Simulation summary

pyrochlore Sm2Sn2O7
functional: DFT (r2SCAN)
mean atoms-in-molecules (AIM) charge on Sm: 2.23 e
mean atoms-in-molecules (AIM) charge on Sn: 2.58 e
mean atoms-in-molecules (AIM) charge on O: -1.37 e

LaPd5Ga2 in Immm
functional: DFT (r2SCAN)
interband ε2 at 0.5 eV: 45
interband ε2 at 0.75 eV: 32
interband ε2 at 1 eV: 29
interband ε2 at 1.25 eV: 30
interband ε2 at 1.5 eV: 25
interband ε2 at 2 eV: 23

ZnNiP4O12 in C2/c, No. 15
functional: r2SCAN+U
Zn 3d PDOS per atom integrated over occupied states: 10
centre of gravity of the occupied Zn 3d states with respect to the top of the valence band: -3.43 eV
Ni 3d PDOS per atom integrated over occupied states: 8.2
centre of gravity of the occupied Ni 3d states with respect to the top of the valence band: -1.82 eV
P 3p PDOS per atom integrated over occupied states: 1.1
centre of gravity of the occupied P 3p states with respect to the top of the valence band: -6.05 eV

SrPtAg in P2_1/c, No. 14
functional: DFT (r2SCAN)
interband ε2 at 3 eV: 9.5
interband ε2 at 5 eV: 5.3

TiMo3Ga2C2 in P3m1
functional: DFT (LDA)
formation energy: -0.40 eV/atom

Y6IrTe2 in P-62m, No. 189
functional: r2SCAN+rVV10
Te 5p PDOS per atom integrated over occupied states: 4.4
DOS-weighted average of E − EF over occupied Te 5p states: -4.41 eV

Ca3Ce2TiAs6 in C2/m, No. 12
functional: r2SCAN shifted to the HSE06 gap
calculated absorption threshold measured from the band-gap energy: 0.64 eV
threshold energy for direct absorption of 10 per micrometer: 1.30 eV
direct absorption coefficient at 589 nm: 58 per μm
ideal solar cell efficiency for a 0.5 μm thick absorber with direct absorption only: 9.9 %

Zn4SbPI2 in I-42m, No. 121, (102) face
functional: r2SCAN+rVV10
specific surface energy: 0.47 J/m^2

KNaRu2O8 in C2/m, No. 12
functional: hybrid DFT (HSE06)
max. abs. magnetic moment per Ru atom (within atomic spheres): 0.39 Bohr magnetons
max. abs. magnetic moment per O atom (within atomic spheres): 0.12 Bohr magnetons

Ni9Sn2S2 in I-4m2, No. 119
functional: DFT (r2SCAN)
S 3p PDOS per atom integrated over occupied states: 4.6
DOS-weighted average of E − EF over occupied S 3p states: -6.01 eV

Cs3KCd2Pb2 in Pm, No. 6
functional: DFT (r2SCAN)
Cs 5p PDOS per atom integrated over occupied states: 6.0
centre of gravity of the occupied Cs 5p states with respect to the top of the valence band: -10.12 eV
K 3p PDOS per atom integrated over occupied states: 6.0
centre of gravity of the occupied K 3p states with respect to the top of the valence band: -15.60 eV
Cd 4d PDOS per atom integrated over occupied states: 10
centre of gravity of the occupied Cd 4d states with respect to the top of the valence band: -8.78 eV

Hf4ZnC3Te in P2_1/m, No. 11
functional: DFT (r2SCAN)
magnetization M: 0.00 μB per atom

Cu4ZnSi in Cmcm, No. 63
functional: DFT (r2SCAN)
plasma frequency: 6.72 eV
root-mean-square Fermi velocity: 8.22 ×10⁵ m/s
electrical resistivity times electron MFP: 9.65 ×10⁻¹⁶ Ω m²
lowest Drude plasma frequency: 5.69 eV
maximum Drude plasma frequency: 7.36 eV
ρλ product along the best axis: 8.29 ×10⁻¹⁶ Ω m²

ordered MgTe0.25Se0.75 in Pm-3m, No. 221, +2% biaxial strain in the (111) plane
functional: hybrid DFT (HSE06)
frequency of the lowest Γ-point optical mode (negative values denote imaginary frequencies): 53.09 1/cm

RuIrF6 in P312, No. 149
functional: DFT (r2SCAN)
atomic volume: 11.8 A^3/atom

LiCoPO4 in C2/c, at 300 K
functional: r2SCAN+U
frequency ω at which the normalized cumulative κL reaches 50%: 91 1/cm
frequency ω at which the normalized cumulative κL reaches 90%: 206 1/cm

Mg7CuO8 in R-3m, No. 166, at 10 GPa
functional: MACE-MPA-0 (machine-learned potential)
atomic volume: 9.1 A^3/atom

YAgCuIn in F-43m
functional: PET-OMat-S (machine-learned potential)
formation energy: -0.33 eV/atom

BaSrGaGeN in P21/m, holes
functional: r2SCAN + SOC
remark: The undoped crystal's own electrons and holes change the coefficient by 10 μV/K or more up to 10¹⁹ per cm³ at 300 K, up to 10²⁰ at 600 K and up to 10²⁰ at 900 K, and the second set's often at heavier doping and lower temperature too. Those values hang on the gap, and on giving electrons and holes the same relaxation time. r2SCAN usually makes a gap too narrow. HSE06 gives these bands a gap of 0.37 eV
S (300 K, doping 1e+18 cm⁻³): 169 μV/K
S (300 K, doping 1e+19 cm⁻³): 244 μV/K
S (300 K, doping 1e+20 cm⁻³): 107 μV/K
S (300 K, doping 1e+21 cm⁻³): 11 μV/K

SrCu2GeS4 in P3_221, No. 154
functional: hybrid DFT (HSE06)
calculated bandgap energy: 2.49 eV
measured: SrCu2GeS4 (trigonal): band gap 2.8 eV

Rb2YGaCl6 in R-3
functional: r2SCAN+rVV10
electron effective mass in the ab plane: 0.96 m₀
electron effective mass along c: 1.9 m₀

HfZr6In in P4/mmm, No. 123, neutral Zr vacancy (next to 4 Hf and 8 Zr), 32-atom cell, from the pure elements
functional: DFT (r2SCAN)
defect formation enthalpy ΔHf: 2.76 eV

V5Cr4Pd in P4/mmm, No. 123
functional: DFT (r2SCAN)
first-neighbor distance r(V–Cr): 2.51 Å
first-neighbor distance r(V–Pd): 2.69 Å

HfO2 in Pca21, La on Hf's site next to Sc on Hf's site
functional: DFT (r2SCAN)
metastable double acceptor level (−2/−1) above Ev: 0.51 eV

Sb2Se in P-3m1
functional: r2SCAN+rVV10
dν/dP of the highest-wavenumber mode: -0.3 cm-1/GPa
mode Grüneisen parameter of the highest-frequency phonon: -0.04
smallest Gruneisen parameter of phonon modes at 50 cm-1 and above: -0.3
K0: 31 GPa

Li4GeV2SiO10 in P-4m2, No. 115
functional: r2SCAN+U
principal EFG component Vzz at the Si site: 0.23 ×10²¹ V/m²
electric field gradient asymmetry η at the silicon nucleus: 0.01

LuRuO4 in P2_1/c, No. 14
functional: DFT (r2SCAN)
ΔE to next VB (same spin): 0.00 eV

La2YMgTe5 in Cmc21
functional: r2SCAN+rVV10
plasma frequency: 1.94 eV
root-mean-square Fermi velocity: 4.04 ×10⁵ m/s
electrical resistivity times electron MFP: 56.3 ×10⁻¹⁶ Ω m²
lowest Drude plasma frequency: 0.62 eV
maximum Drude plasma frequency: 2.48 eV
ρλ product along the best axis: 34.5 ×10⁻¹⁶ Ω m²

RbLi2BiBr3Cl3 in P1, No. 1
functional: PET-OMat-S (machine-learned potential)
maximum phonon frequency at Γ (simulation cell): 264.1 1/cm
mixing energy relative to RbLi2BiCl6 and RbLi2BiBr6 in the R-3 structure: -1.137 meV atom⁻¹

La2Ag3Ga in Pmm2, No. 25, (001) face, Ag-terminated, with Ag and La beneath
functional: DFT (r2SCAN)
vacuum work function: 3.79 eV

Ti3W13 in Amm2, No. 38
functional: DFT (r2SCAN)
atomic volume: 15.8 A^3/atom

Co3P in P4/nmm, No. 129
functional: DFT (PBEsol)
remark: the magnetic order is undecided
maximum local moment m_max: 1.75 Bohr magnetons
net magnetization: 0.46 T
modulus of the electron spin polarization P(EF): 31 %
energy by which FM order is favored over the best competing order: 0.0 meV per magnetic atom